Computed values

According to vdW-DF3-opt2, the (010) surface of Ca5ZnO6 in C2/m (14.9 Å film) has a VBM depth below vacuum of 3.79 eV.